Simulation summary

At the DD-RSH-CAM level, V_{Ba} in Zn2SrBaO2Se2 [P3m1, no. 156] (remark: further charges may be stable) shows a transition level above valence band (+4/-2) of 1.73 eV and a transition level below conduction band (+4/-2) of 2.28 eV.
At the r2SCAN meta-GGA level, the V_{O}–V_{O} complex in baddeleyite-type HfO2 (remark: at or just beyond a band edge in HSE06) shows a transition level above valence band (-3/-4) of 4.99 eV.
According to HSE06 hybrid DFT, Ir vacancy in Ir3Si5 [P21/c] (site 4e at 0.05 0.25 0.26) has a transition level above valence band (0/-1) of 0.01 eV, a transition level below conduction band (0/-1) of 1.49 eV, a transition level above valence band (-1/-3) of 1.15 eV and a transition level below conduction band (-1/-3) of 0.35 eV.
According to r2SCAN+rVV10 with HSE06 band edges, Pb on Bi's site in Bi4Se3S3 [Pmc21] (site 2a at 0 0.09 0) has a transition level above valence band (+1/-1) of 0.28 eV and a transition level below conduction band (+1/-1) of 1.40 eV.
At the DD-RSH-CAM level, Li_{Cd} in ordered Mg0.8Cd0.2S [I-4m2, no. 119] shows a transition level above valence band (+1/-1) of 1.44 eV and a transition level below conduction band (+1/-1) of 3.29 eV.
According to HSE06 hybrid DFT, Tb on Sr's site in SrCuTeF [P4/nmm] (remark: 4f levels left out) has a transition level above valence band (+1/0) of 1.91 eV, a transition level below conduction band (+1/0) of 0.63 eV, a transition level above valence band (0/-1) of 2.02 eV and a transition level below conduction band (0/-1) of 0.52 eV.
According to HSE06 hybrid DFT, H_{i} in alpha-Al2O3 has a transition level above valence band (+1/-1) of 5.49 eV and a transition level below conduction band (+1/-1) of 2.62 eV.
At the HSE06 hybrid DFT level, C_{O} in calcium gold oxide (CaAu2O4) [I41/a, no. 88] (remark: further charges may be stable) shows a transition level above valence band (+1/0) of 1.06 eV, a transition level below conduction band (+1/0) of 2.29 eV, a transition level above valence band (0/-1) of 2.54 eV, a transition level below conduction band (0/-1) of 0.81 eV, a transition level above valence band (-1/-2) of 3.08 eV and a transition level below conduction band (-1/-2) of 0.27 eV.
At the r2SCAN with HSE06 band edges level, Sn_{In} in scandium indium sulfide (Sc3InS6) [R3, no. 146] shows a transition level above valence band (+1/0) of 1.59 eV, a transition level below conduction band (+1/0) of 0.81 eV, a transition level above valence band (0/-1) of 1.63 eV and a transition level below conduction band (0/-1) of 0.77 eV.
According to r2SCAN meta-GGA, Al on Ga's site next to a vacancy of Ga in β-Ga2O3 [C2/m] (remark: Al_Ga–v_Ga(+1) can rearrange into a lower defect; Al_Ga–v_Ga can rearrange into a lower defect) has a transition level above valence band (+1/0) of 0.06 eV.
At the HSE06 hybrid DFT level, La on Hg's site in Mg2HgS3 [Fdd2] shows a transition level above valence band (+1/0) of 2.70 eV and a transition level below conduction band (+1/0) of 0.04 eV.
According to r2SCAN with HSE06 band edges, Ca_{Ti} in calcium titanium oxide (Ca2TiO4) [Pnma, no. 62] (remark: further charges may be stable) has a transition level above valence band (-1/-2) of 2.84 eV and a transition level below conduction band (-1/-2) of 2.99 eV.
According to r2SCAN with HSE06 band edges, N_{O} in xenotime-type HoAsO4 (remark: 4f levels left out) has a transition level above valence band (0/-1) of 2.94 eV and a transition level below conduction band (0/-1) of 3.13 eV.
At the HSE06 hybrid DFT level, O_{i} in ordered In1.5Ga0.5O3 [R-3, no. 148] shows a transition level above valence band (+1/0) of 0.96 eV, a transition level below conduction band (+1/0) of 2.04 eV, a transition level above valence band (0/-2) of 2.97 eV and a transition level below conduction band (0/-2) of 0.03 eV.
According to r2SCAN+rVV10 with HSE06 band edges, V_{Sn} in SnGa4Sb2Se [I-42m, no. 121] has a transition level above valence band (0/-1) of 0.00 eV, a transition level below conduction band (0/-1) of 0.67 eV, a transition level above valence band (-1/-2) of 0.32 eV and a transition level below conduction band (-1/-2) of 0.35 eV.
According to r2SCAN with HSE06 band edges, F_{O} in V2O11Se2 [C2/c, no. 15] (site 8f at 0.15 0.12 0.91) (remark: further charges may be stable) has a transition level above valence band (+1/0) of 2.42 eV and a transition level below conduction band (+1/0) of 1.31 eV.